Simulation summary

1. Zr5CuPb3 (P63/mcm): r²SCAN E_above_hull 0.0 meV per atom, atomisation energy per atom 4.93 eV atom⁻¹, density of states at the Fermi energy 0.68 per eV per atom, band-structure Sommerfeld coefficient γ_band 14.49 mJ/(mol K²), volumetric mass density 9.64 g/cm3, formation energy with SOC -0.404 eV atom⁻¹
2. La5AuSe4 (Immm): r2SCAN+rVV10 E_above_hull 24 meV per atom, atomisation energy per atom 5.55 eV atom⁻¹, density of states at the Fermi energy 0.66 per eV per atom, band-structure Sommerfeld coefficient γ_band 15.6 mJ/(mol K²), volumetric mass density 7.01 g/cm3, formation energy with SOC -1.978 eV atom⁻¹
3. TaPd8Al2 (Immm): r²SCAN E_above_hull 35 meV per atom, atomisation energy per atom 4.98 eV atom⁻¹, density of states at the Fermi energy 0.32 per eV per atom, band-structure Sommerfeld coefficient γ_band 8.2 mJ/(mol K²), volumetric mass density 10.83 g/cm3, formation energy with SOC -0.616 eV atom⁻¹
4. rock-salt GeS (Fm-3m): r²SCAN E_above_hull 163 meV per atom, atomisation energy per atom 3.56 eV atom⁻¹, density of states at the Fermi energy 0.003 per eV per atom, band-structure Sommerfeld coefficient γ_band 0.012 mJ/(mol K²), volumetric mass density 4.43 g/cm3 [expt.: GeS (Pnma): cohesive energy 715 kJ/mol (heats of formation); GeS (amorphous): density 3.31 g/cm³]
5. Ir4Zn5 (I4/mmm): r²SCAN E_above_hull 96 meV per atom, atomisation energy per atom 4.15 eV atom⁻¹, density of states at the Fermi energy 0.53 per eV per atom, band-structure Sommerfeld coefficient γ_band 11.25 mJ/(mol K²), volumetric mass density 14.7 g/cm3, formation energy with SOC -0.156 eV atom⁻¹
6. Sc2Mg2Ru (I4/mmm): r²SCAN E_above_hull 0.0 meV per atom, atomisation energy per atom 3.90 eV atom⁻¹, density of states at the Fermi energy 0.45 per eV per atom, band-structure Sommerfeld coefficient γ_band 5.25 mJ/(mol K²), volumetric mass density 3.86 g/cm3
7. B19 ZrPd: r²SCAN E_above_hull 61 meV per atom, atomisation energy per atom 5.51 eV atom⁻¹, density of states at the Fermi energy 0.90 per eV per atom, band-structure Sommerfeld coefficient γ_band 4.24 mJ/(mol K²), volumetric mass density 8.96 g/cm3
8. Ag7Zn2GaSn2 (Cmmm): r²SCAN E_above_hull 109 meV per atom, atomisation energy per atom 2.62 eV atom⁻¹, density of states at the Fermi energy 0.32 per eV per atom, band-structure Sommerfeld coefficient γ_band 8.9 mJ/(mol K²), volumetric mass density 8.93 g/cm3, formation energy with SOC 0.083 eV atom⁻¹
9. BaPdPtZn (R3m): r²SCAN E_above_hull 71 meV per atom, atomisation energy per atom 4.00 eV atom⁻¹, density of states at the Fermi energy 0.39 per eV per atom, band-structure Sommerfeld coefficient γ_band 3.68 mJ/(mol K²), volumetric mass density 8.91 g/cm3, formation energy with SOC -0.658 eV atom⁻¹
10. HfTa2Nb3 (P4/mmm): r²SCAN E_above_hull 52 meV per atom, atomisation energy per atom 6.88 eV atom⁻¹, density of states at the Fermi energy 1.60 per eV per atom, band-structure Sommerfeld coefficient γ_band 22.56 mJ/(mol K²), volumetric mass density 12.13 g/cm3, formation energy with SOC 0.042 eV atom⁻¹
11. Fe6NiPd5 (Immm): r²SCAN E_above_hull 21 meV per atom, atomisation energy per atom 4.53 eV atom⁻¹, density of states at the Fermi energy 0.59 per eV per atom, band-structure Sommerfeld coefficient γ_band 16.7 mJ/(mol K²), volumetric mass density 9.65 g/cm3
12. Ba3Pt2In3 (Cmcm): r²SCAN E_above_hull 37 meV per atom, atomisation energy per atom 3.83 eV atom⁻¹, density of states at the Fermi energy 0.66 per eV per atom, band-structure Sommerfeld coefficient γ_band 12.40 mJ/(mol K²), volumetric mass density 7.72 g/cm3, formation energy with SOC -0.724 eV atom⁻¹
13. ordered Ni3Sb0.8As0.2 (P4/mmm): r²SCAN E_above_hull 52 meV per atom, atomisation energy per atom 4.23 eV atom⁻¹, density of states at the Fermi energy 0.88 per eV per atom, band-structure Sommerfeld coefficient γ_band 8.28 mJ/(mol K²), volumetric mass density 9.72 g/cm3, formation energy with SOC -0.086 eV atom⁻¹
14. CaPdGe (Pnma): r²SCAN E_above_hull 27 meV per atom, atomisation energy per atom 4.16 eV atom⁻¹, density of states at the Fermi energy 0.48 per eV per atom, band-structure Sommerfeld coefficient γ_band 3.42 mJ/(mol K²), volumetric mass density 6.12 g/cm3
15. K3Ce3MgSe8 (R-3m): r2SCAN+rVV10 E_above_hull 67 meV per atom, atomisation energy per atom 4.38 eV atom⁻¹, density of states at the Fermi energy 0.94 per eV per atom, band-structure Sommerfeld coefficient γ_band 33.0 mJ/(mol K²), volumetric mass density 4.28 g/cm3
16. WRuB (Pnma): r²SCAN E_above_hull 51 meV per atom, atomisation energy per atom 7.04 eV atom⁻¹, density of states at the Fermi energy 0.43 per eV per atom, band-structure Sommerfeld coefficient γ_band 3.03 mJ/(mol K²), volumetric mass density 14.02 g/cm3, formation energy with SOC -0.215 eV atom⁻¹
17. CaFeCuC (P4/nmm): r²SCAN E_above_hull 204 meV per atom, atomisation energy per atom 4.51 eV atom⁻¹, density of states at the Fermi energy 0.48 per eV per atom, band-structure Sommerfeld coefficient γ_band 4.56 mJ/(mol K²), volumetric mass density 4.90 g/cm3
18. Ba3Au3In8 (C2/m): r²SCAN E_above_hull 90 meV per atom, atomisation energy per atom 3.08 eV atom⁻¹, density of states at the Fermi energy 0.47 per eV per atom, band-structure Sommerfeld coefficient γ_band 15.5 mJ/(mol K²), volumetric mass density 8.38 g/cm3, formation energy with SOC -0.546 eV atom⁻¹
19. CaLaMg6 (Amm2): r²SCAN E_above_hull 70 meV per atom, atomisation energy per atom 2.10 eV atom⁻¹, density of states at the Fermi energy 0.70 per eV per atom, band-structure Sommerfeld coefficient γ_band 13.28 mJ/(mol K²), volumetric mass density 2.46 g/cm3
20. La2Sc3Ge4 (P21/c): r²SCAN E_above_hull 0.0 meV per atom, atomisation energy per atom 4.92 eV atom⁻¹, density of states at the Fermi energy 0.61 per eV per atom, band-structure Sommerfeld coefficient γ_band 12.87 mJ/(mol K²), volumetric mass density 5.65 g/cm3
21. Sr2PtZn3Sn4 (P-4m2): r²SCAN E_above_hull 59 meV per atom, atomisation energy per atom 3.15 eV atom⁻¹, density of states at the Fermi energy 0.34 per eV per atom, band-structure Sommerfeld coefficient γ_band 7.9 mJ/(mol K²), volumetric mass density 7.20 g/cm3, formation energy with SOC -0.471 eV atom⁻¹
22. Mg2Cu2Ga (Immm): r²SCAN E_above_hull 44 meV per atom, atomisation energy per atom 2.99 eV atom⁻¹, density of states at the Fermi energy 0.28 per eV per atom, band-structure Sommerfeld coefficient γ_band 3.25 mJ/(mol K²), volumetric mass density 5.07 g/cm3
23. NaBr2F8 (I422): r²SCAN E_above_hull 76 meV per atom, atomisation energy per atom 2.26 eV atom⁻¹, density of states at the Fermi energy 0.98 per eV per atom, band-structure Sommerfeld coefficient γ_band 25.4 mJ/(mol K²), volumetric mass density 3.19 g/cm3
24. Ag2FeTeO6 (P21/c): r2SCAN+U E_above_hull 77 meV per atom, density of states at the Fermi energy 0.15 per eV per atom, band-structure Sommerfeld coefficient γ_band 3.5 mJ/(mol K²), volumetric mass density 7.19 g/cm3, formation energy with SOC -0.908 eV atom⁻¹
25. Sc4CoRh3 (P4/mmm): r²SCAN E_above_hull 0.0 meV per atom, atomisation energy per atom 5.53 eV atom⁻¹, density of states at the Fermi energy 0.29 per eV per atom, band-structure Sommerfeld coefficient γ_band 5.44 mJ/(mol K²), volumetric mass density 6.97 g/cm3
26. ScMg2Co9 (R-3m): r²SCAN E_above_hull 37 meV per atom, atomisation energy per atom 4.21 eV atom⁻¹, density of states at the Fermi energy 0.72 per eV per atom, band-structure Sommerfeld coefficient γ_band 20.3 mJ/(mol K²), volumetric mass density 6.61 g/cm3
27. RuPdZnSn (Pmmm): r²SCAN E_above_hull 86 meV per atom, atomisation energy per atom 4.06 eV atom⁻¹, density of states at the Fermi energy 0.38 per eV per atom, band-structure Sommerfeld coefficient γ_band 3.56 mJ/(mol K²), volumetric mass density 10.58 g/cm3, formation energy with SOC -0.271 eV atom⁻¹
28. YCoNi2 (R-3m): r²SCAN E_above_hull 56 meV per atom, atomisation energy per atom 4.77 eV atom⁻¹, density of states at the Fermi energy 0.85 per eV per atom, band-structure Sommerfeld coefficient γ_band 8.00 mJ/(mol K²), volumetric mass density 7.67 g/cm3
29. Hf2W4Al3C3 (C2/c): r²SCAN E_above_hull 85 meV per atom, atomisation energy per atom 6.90 eV atom⁻¹, density of states at the Fermi energy 0.41 per eV per atom, band-structure Sommerfeld coefficient γ_band 11.8 mJ/(mol K²), volumetric mass density 12 g/cm3, formation energy with SOC -0.365 eV atom⁻¹
30. La2Ir2Zn (C2/c): r²SCAN E_above_hull 0.0 meV per atom, atomisation energy per atom 5.45 eV atom⁻¹, density of states at the Fermi energy 0.38 per eV per atom, band-structure Sommerfeld coefficient γ_band 4.50 mJ/(mol K²), volumetric mass density 10.88 g/cm3, formation energy with SOC -0.714 eV atom⁻¹
31. AmTl9Po6 (I4/m): r2SCAN+rVV10 E_above_hull 0.0 meV per atom, atomisation energy per atom 2.81 eV atom⁻¹, density of states at the Fermi energy 0.37 per eV per atom, band-structure Sommerfeld coefficient γ_band 13.9 mJ/(mol K²), volumetric mass density 10.21 g/cm3, formation energy with SOC -0.333 eV atom⁻¹
32. Sr2ZnIn4Ga3 (P-4m2): r²SCAN E_above_hull 35 meV per atom, atomisation energy per atom 2.72 eV atom⁻¹, density of states at the Fermi energy 0.26 per eV per atom, band-structure Sommerfeld coefficient γ_band 6.1 mJ/(mol K²), volumetric mass density 6.13 g/cm3